ordered AgBr₀.₂I₀.₈ [I4/mmm, no. 139], +2% biaxial strain in the (110) plane by DFT-r2SCAN => lattice parameter a 4.303 Å, c-axis length 30.77 Å, density 6.572 g/cc, average nearest-neighbor distance ⟨dNN⟩ 2.957 Å, minimum first-shell distance around Br 2.919 Å, largest Br–ligand distance in the first coordination shell 3.102 Å
CaB₄S₇ [Pmn2₁, no. 31], B-on-S antisite defect (B_S), site 4b at 0.24 0.84 0.51 by r2SCAN with HSE06 band edges (remark: further charges may be stable) => full width at half maximum of the emission band at 300 K for electron capture at charge +1 0.66 eV
InSb3S6 [P21/m] by r2SCAN + spin-orbit coupling (remark: The undoped crystal's own electrons and holes change the coefficient by 10 μV/K or more up to 10¹⁸ per cm³ at 900 K, and the second set's often at heavier doping and lower temperature too. Those values hang on the gap, and on giving electrons and holes the same relaxation time. r2SCAN usually makes a gap too narrow. HSE06 gives these bands a gap of 1.73 eV) => intrinsic Seebeck coefficient along the direction of highest electrical conductivity at 900 K -459 μV/K, intrinsic S at T = 900 K along the principal axis with the second-largest σ 613 μV/K
Nb-Rh compound NbRh [P2₁/m, no. 11], (010) surface plane, 13.6 Å film by DFT-r2SCAN => E_surf 2.44 J m-2